Simulation summary

When yttrium orthovanadate [I4$_{1}$/amd, no. 141] is calculated with G0W0 from r2SCAN, the calculated QP gap at the G0W0 level is 5.20 eV. When it is measured, the optical gap is 4.0 eV (approximate absorption edge).